Simulation summary

r²SCAN with HSE06 band edges gives Mg_i in magnesium zinc oxide MgZn3O4 [Cm, monoclinic] (at the chemical potential limit most favorable to the defect) (remark: further charges may be stable) a formation energy E_f of the defect with charge +2 for a Fermi level at the top of the valence band of -1.85 eV, a formation energy E_f of the defect with charge +1 for a Fermi level at the top of the valence band of 1.00 eV and a formation energy E_f of the defect with charge 0 for a Fermi level at the top of the valence band of 4.02 eV. r²SCAN with HSE06 band edges predicts that Nd_Sc in Sc4SeS5 [C2/m, monoclinic] (4i site, fractional coordinates 0.18, 0, 0.12, growth regime where this defect forms most readily) (remark: further charges may be stable) has a formation energy E_f of the defect with charge 0 for a Fermi level at the top of the valence band of 0.60 eV. r²SCAN+rVV10 with HSE06 band edges gives Zn_Cd in cadmium zinc selenide Cd3ZnSe4 [P-43m, cubic] (at the chemical potential limit most favorable to the defect) a formation energy E_f of the defect with charge 0 for a Fermi level at the top of the valence band of 0.04 eV. r²SCAN+rVV10 with HSE06 band edges gives Mo vacancy in MgMoTeO6 [P21212] (in the growth that favours it most) a formation energy E_f of the defect with charge -6 for a Fermi level at the top of the valence band of 19.62 eV. r²SCAN+rVV10 with HSE06 band edges predicts that Tb_Sr in cubic antiperovskite Sr3BiN (at the chemical potential limit most favorable to the defect) has a formation energy E_f of the defect with charge +1 for a Fermi level at the top of the valence band of 0.25 eV and a formation energy E_f of the defect with charge 0 for a Fermi level at the top of the valence band of 1.17 eV. r²SCAN with HSE06 band edges predicts that Li_Zn in magnesium cadmium zinc oxide MgCd2ZnO4 [Imma, orthorhombic] (at the chemical potential limit most favorable to the defect) (remark: further charges may be stable) has a formation energy E_f of the defect with charge +1 for a Fermi level at the top of the valence band of 1.48 eV, a formation energy E_f of the defect with charge 0 for a Fermi level at the top of the valence band of 1.27 eV and a formation energy E_f of the defect with charge -1 for a Fermi level at the top of the valence band of 1.44 eV. r²SCAN+rVV10 with HSE06 band edges gives S_Cd in Cd5TeS4 [I-4m2, tetragonal] (Wyckoff 4e, fractional coordinates (0, 0, 0.19), defect formation energy minimized over allowed chemical potentials) a formation energy E_f of the defect with charge +2 for a Fermi level at the top of the valence band of 2.31 eV, a formation energy E_f of the defect with charge +1 for a Fermi level at the top of the valence band of 2.06 eV, a formation energy E_f of the defect with charge 0 for a Fermi level at the top of the valence band of 2.10 eV, a formation energy E_f of the defect with charge -1 for a Fermi level at the top of the valence band of 3.48 eV and a formation energy E_f of the defect with charge -2 for a Fermi level at the top of the valence band of 4.61 eV. r²SCAN+rVV10 with HSE06 band edges gives F_S in MoSeS [P-3m1, trigonal] (at the chemical potential limit most favorable to the defect) a formation energy E_f of the defect with charge +1 for a Fermi level at the top of the valence band of 0.90 eV, a formation energy E_f of the defect with charge 0 for a Fermi level at the top of the valence band of 1.48 eV and a formation energy E_f of the defect with charge -1 for a Fermi level at the top of the valence band of 2.81 eV. r²SCAN+rVV10 with HSE06 band edges gives Br vacancy in C12H18Br4 [Cc] (site 4a at 0.36 0.02 0.31, in equilibrium with the phases into which the crystal would decompose) a formation energy E_f of the defect with charge +1 for a Fermi level at the top of the valence band of 0.54 eV, a formation energy E_f of the defect with charge 0 for a Fermi level at the top of the valence band of 1.44 eV and a formation energy E_f of the defect with charge -1 for a Fermi level at the top of the valence band of 3.94 eV. r²SCAN with HSE06 band edges gives F_i in cesium hafnium fluoride Cs2HfF6 [P-3m1, trigonal] (at the chemical potential limit most favorable to the defect) (remark: further charges may be stable) a formation energy E_f of the defect with charge +1 for a Fermi level at the top of the valence band of 0.45 eV, a formation energy E_f of the defect with charge 0 for a Fermi level at the top of the valence band of 0.33 eV and a formation energy E_f of the defect with charge -1 for a Fermi level at the top of the valence band of 4.63 eV. r²SCAN+rVV10 with HSE06 band edges gives C_Sb in Al2SbAs [I-42d, tetragonal] (at the chemical potential limit most favorable to the defect) a formation energy E_f of the defect with charge 0 for a Fermi level at the top of the valence band of 2.42 eV and a formation energy E_f of the defect with charge -1 for a Fermi level at the top of the valence band of 2.46 eV. r²SCAN with HSE06 band edges predicts that As vacancy in AgAsTeO6 [P-31c] (in equilibrium with the phases into which the crystal would decompose) has a formation energy E_f of the defect with charge -3 for a Fermi level at the top of the valence band of 11.62 eV. r²SCAN with HSE06 band edges predicts that Mg_Sc in C-type Sc2O3 (24d site (0.29, 0, 0.25), growth conditions most favorable to the defect) has a formation energy E_f of the defect with charge +1 for a Fermi level at the top of the valence band of 1.04 eV, a formation energy E_f of the defect with charge 0 for a Fermi level at the top of the valence band of 1.75 eV and a formation energy E_f of the defect with charge -1 for a Fermi level at the top of the valence band of 2.82 eV. r²SCAN with HSE06 band edges gives Ge on Cu's site in Cu2GeSe3 [Cc] (site 4a at 0.01 0.25 0.5, in the growth that favours it most) (remark: further charges may be stable) a formation energy E_f of the defect with charge +3 for a Fermi level at the top of the valence band of 2.00 eV and a formation energy E_f of the defect with charge +1 for a Fermi level at the top of the valence band of 1.02 eV. r²SCAN with HSE06 band edges gives Si_Al in Cu2AlBSe4 [I-4, tetragonal] (at the chemical potential limit most favorable to the defect) a formation energy E_f of the defect with charge +1 for a Fermi level at the top of the valence band of 0.19 eV, a formation energy E_f of the defect with charge 0 for a Fermi level at the top of the valence band of 1.99 eV, a formation energy E_f of the defect with charge -1 for a Fermi level at the top of the valence band of 3.47 eV, a formation energy E_f of the defect with charge -2 for a Fermi level at the top of the valence band of 6.28 eV and a formation energy E_f of the defect with charge -3 for a Fermi level at the top of the valence band of 8.59 eV. r²SCAN with HSE06 band edges predicts that Va_N in Ga7BN8 [Cm, monoclinic] (4b site (0.08, 0.28, 0.53), under growth conditions most favorable to the defect) (remark: further charges may be stable) has a formation energy E_f of the defect with charge +2 for a Fermi level at the top of the valence band of -1.48 eV, a formation energy E_f of the defect with charge +1 for a Fermi level at the top of the valence band of -1.21 eV and a formation energy E_f of the defect with charge -1 for a Fermi level at the top of the valence band of 5.47 eV. r²SCAN+rVV10 with HSE06 band edges predicts that Bi_In in bismuth indium sulfide BiInS3 [P21/m, monoclinic] (at the chemical potential limit most favorable to the defect) (remark: further charges may be stable) has a formation energy E_f of the defect with charge +2 for a Fermi level at the top of the valence band of 0.25 eV and a formation energy E_f of the defect with charge 0 for a Fermi level at the top of the valence band of 0.19 eV. r²SCAN+rVV10 with HSE06 band edges gives La_Ba in barium tin telluride Ba5SnTe6 [C2/m, monoclinic] (Wyckoff position 2a at (0, 0, 0), chemical potentials most favourable to the defect) a formation energy E_f of the defect with charge +2 for a Fermi level at the top of the valence band of -1.34 eV, a formation energy E_f of the defect with charge +1 for a Fermi level at the top of the valence band of -1.34 eV and a formation energy E_f of the defect with charge 0 for a Fermi level at the top of the valence band of 0.95 eV. r²SCAN+rVV10 with HSE06 band edges gives Nd_Zn in magnesium zinc selenide MgZnSe2 [P3m1, trigonal] (at the chemical potential limit most favorable to the defect) a formation energy E_f of the defect with charge +1 for a Fermi level at the top of the valence band of -0.59 eV, a formation energy E_f of the defect with charge 0 for a Fermi level at the top of the valence band of 2.15 eV and a formation energy E_f of the defect with charge -1 for a Fermi level at the top of the valence band of 5.36 eV. r²SCAN+rVV10 with HSE06 band edges predicts that Va_O in C7H7LiO4 [P21/c, monoclinic] (defect on 4e at 0.24, 0.05, 0.25, at the chemical potentials of the phases the host would decompose to) has a formation energy E_f of the defect with charge 0 for a Fermi level at the top of the valence band of -0.04 eV. r²SCAN with HSE06 band edges predicts that P vacancy in In2O(PO4) [P-1] (in the growth that favours it most) has a formation energy E_f of the defect with charge +2 for a Fermi level at the top of the valence band of 5.84 eV, a formation energy E_f of the defect with charge +1 for a Fermi level at the top of the valence band of 6.10 eV, a formation energy E_f of the defect with charge 0 for a Fermi level at the top of the valence band of 7.23 eV, a formation energy E_f of the defect with charge -2 for a Fermi level at the top of the valence band of 12.07 eV and a formation energy E_f of the defect with charge -3 for a Fermi level at the top of the valence band of 13.80 eV. r²SCAN with HSE06 band edges predicts that Va_Ga in ZnGa4As4S [R3m, rhombohedral] (Wyckoff position 3a at (0, 0, 0.4), chemical potentials most favourable to the defect) (remark: further charges may be stable) has a formation energy E_f of the defect with charge -2 for a Fermi level at the top of the valence band of 2.73 eV and a formation energy E_f of the defect with charge -3 for a Fermi level at the top of the valence band of 3.64 eV. r²SCAN with HSE06 band edges predicts that Va_Si in sphene (CaTiSiO5) [C2/c, monoclinic] (at the chemical potential limit most favorable to the defect) (remark: further charges may be stable) has a formation energy E_f of the defect with charge +4 for a Fermi level at the top of the valence band of -1.31 eV, a formation energy E_f of the defect with charge +3 for a Fermi level at the top of the valence band of 0.44 eV, a formation energy E_f of the defect with charge +2 for a Fermi level at the top of the valence band of 1.51 eV, a formation energy E_f of the defect with charge +1 for a Fermi level at the top of the valence band of 3.34 eV, a formation energy E_f of the defect with charge 0 for a Fermi level at the top of the valence band of 5.49 eV and a formation energy E_f of the defect with charge -1 for a Fermi level at the top of the valence band of 7.61 eV. r²SCAN with HSE06 band edges gives Mg_Si in orthorhombic MgSiO3 perovskite (at the chemical potential limit most favorable to the defect) (remark: further charges may be stable) a formation energy E_f of the defect with charge -1 for a Fermi level at the top of the valence band of 4.48 eV and a formation energy E_f of the defect with charge -2 for a Fermi level at the top of the valence band of 6.48 eV.